DFT results

| crystal | method | remark | result |
|---|---|---|---|
| AgInS2(110)/MgSiAs2(110) junction | hybrid DFT (HSE06) | not checked against measurements | valence band step from the substrate to the film -0.56 eV; conduction band step from the substrate to the film -0.85 eV |
| Na2S5(110)/Si(110) junction, lattice match 3 | r²SCAN+rVV10 with HSE06 band edges | - | valence band step from the substrate to the film -1.05 eV; conduction band step from the substrate to the film 0.610 eV |
| R-3m KLaO2(0001) on I4/mmm Bi2O2Se(101) | r²SCAN+rVV10 with HSE06 band edges | - | valence band step from the substrate to the film -1.11 eV |
| P4/nmm LaSF(001) on P-3m1 La2O2S(01-11) | r²SCAN+rVV10 with HSE06 band edges | - | valence band step from the substrate to the film 0.0677 eV; conduction band step from the substrate to the film -1.66 eV |
| Zn2SnO4(010) [spinel (110)]/MgO(100) junction | r²SCAN+rVV10 with HSE06 band edges | - | valence band step from the substrate to the film 0.686 eV; conduction band step from the substrate to the film -3.19 eV |
| LiF(100)/CsH(100) junction | r²SCAN+rVV10 with HSE06 band edges | - | valence band step from the substrate to the film -4.75 eV; conduction band step from the substrate to the film 3.88 eV |
| AlInAs2(112) [zincblende (110)]/ZnSnAs2(110) junction, lattice match 2 | r²SCAN+rVV10 with HSE06 band edges | not checked against measurements | valence band step from the substrate to the film -0.28 eV; conduction band step from the substrate to the film 0.48 eV |
| KH(110)/Cu3NbS4(110) junction, lattice match 2 | r²SCAN+rVV10 with HSE06 band edges | - | valence band step from the substrate to the film 1.58 eV; conduction band step from the substrate to the film 3.51 eV |
| I-42d CaGeN2(001) on Pnma Cs2S(100) | r²SCAN+rVV10 with HSE06 band edges | - | valence band step from the substrate to the film 0.254 eV; conduction band step from the substrate to the film 1.05 eV |
| P-4m2 HgCdTe2(001) [zincblende (100)] on Pnnm RuAs2(101) | r²SCAN+rVV10 with HSE06 band edges | - | valence band step from the substrate to the film 0.00 eV; conduction band step from the substrate to the film -0.56 eV |
| SiO2(100) [P41212]/Sc2O3(110) junction | r²SCAN+rVV10 with HSE06 band edges | - | valence band step from the substrate to the film -0.89 eV; conduction band step from the substrate to the film 0.98 eV |
| P2/c ScNbO4(110) on Ia-3 Lu2O3(110) | r²SCAN+rVV10 with HSE06 band edges | - | valence band step from the substrate to the film -0.219 eV; conduction band step from the substrate to the film -0.799 eV |
| CdP2(110)/monoclinic HfZrO4(10-2) [ferroelectric hafnia (210)] junction | r²SCAN+rVV10 with HSE06 band edges | - | valence band step from the substrate to the film 3.08 eV; conduction band step from the substrate to the film -0.53 eV |
| SrTiO3(100)/Th2N2Te(102) junction | r²SCAN+rVV10 with HSE06 band edges | - | valence band step from the substrate to the film -2.62 eV; conduction band step from the substrate to the film -1.33 eV |
| P2/c ScNbO4(010) on Pna21 BeSiN2(010) | r²SCAN+rVV10 with HSE06 band edges | - | valence band step from the substrate to the film -0.82 eV; conduction band step from the substrate to the film -2.18 eV |
| I-42d CdSnP2(110) on I-42d CuAlTe2(110), fit 3 | r²SCAN+rVV10 with HSE06 band edges | this method missed its lab check | valence band step from the substrate to the film -0.21 eV; conduction band step from the substrate to the film -1.12 eV |
| Pna21 CdP2(100) on F-43m GaP(110) | r²SCAN+rVV10 with HSE06 band edges | - | valence band step from the substrate to the film -0.133 eV; conduction band step from the substrate to the film -0.228 eV |
| PbS(110)/CsAuCl3(112) junction | r²SCAN+rVV10 with HSE06 band edges | - | valence band step from the substrate to the film 1.08 eV; conduction band step from the substrate to the film 0.683 eV |
| AlP(110)/Rb2S(110) junction | r²SCAN+rVV10 with HSE06 band edges | - | valence band step from the substrate to the film 0.947 eV; conduction band step from the substrate to the film 0.253 eV |
| I4/mmm Ba2PbO4(001) on Pm-3m BaSnO3(100), fit 4 | r²SCAN+rVV10 with HSE06 band edges | - | valence band step from the substrate to the film 0.199 eV; conduction band step from the substrate to the film 0.0242 eV |
| AlSb(110)/Cu2HgGeS4(110) junction | r²SCAN+rVV10 with HSE06 band edges | - | valence band step from the substrate to the film 0.07 eV; conduction band step from the substrate to the film 0.54 eV |
| I-42d MgSiAs2(101) on P21/c As2S3(010) | r²SCAN+rVV10 with HSE06 band edges | - | valence band step from the substrate to the film 0.61 eV; conduction band step from the substrate to the film -0.34 eV |
| RbCaF3(100)/Ho2O2Se(0001) junction | r²SCAN+rVV10 with HSE06 band edges | 4f levels left out | valence band step from the substrate to the film -5.24 eV; conduction band step from the substrate to the film 0.512 eV |
| GaGeTe(0001)/Ta3N5(001) junction | r²SCAN+rVV10 with HSE06 band edges | - | valence band step from the substrate to the film 0.402 eV; conduction band step from the substrate to the film -1.03 eV |
| GaAs(111)B/SnSe(100) [Pnma] junction | r²SCAN+rVV10 with HSE06 band edges | - | valence band step from the substrate to the film 0.426 eV; conduction band step from the substrate to the film 0.749 eV |
| PrScO3(001)/CuGaSe2(110) junction, lattice match 2 | r²SCAN+rVV10 with HSE06 band edges | 4f levels left out | valence band step from the substrate to the film -2.39 eV; conduction band step from the substrate to the film 2.31 eV |
| cubic CdS(100)/BaGeO3(001) junction | r²SCAN+rVV10 with HSE06 band edges | - | valence band step from the substrate to the film 1.69 eV; conduction band step from the substrate to the film -1.71 eV |
| RbLaO2(0001)/CaO2(001) junction | r²SCAN+rVV10 with HSE06 band edges | - | valence band step from the substrate to the film 3.62 eV; conduction band step from the substrate to the film 3.26 eV |
| Rb2PtC2(10-10)/cubic CdS(110) junction | r²SCAN+rVV10 with HSE06 band edges | - | valence band step from the substrate to the film 2.45 eV; conduction band step from the substrate to the film 1.83 eV |
| HfSe2(0001)/K3As(0001) junction | r²SCAN+rVV10 with HSE06 band edges | - | valence band step from the substrate to the film -0.469 eV; conduction band step from the substrate to the film -0.199 eV |
| hexagonal Si3N4(10-10)/GdScO3(001) junction | r²SCAN+rVV10 with HSE06 band edges | 4f levels left out | valence band step from the substrate to the film 1.68 eV; conduction band step from the substrate to the film 1.18 eV |
| BaTe3(100)/CaF2(111) junction | r²SCAN+rVV10 with HSE06 band edges | - | valence band step from the substrate to the film 3.99 eV; conduction band step from the substrate to the film -4.12 eV |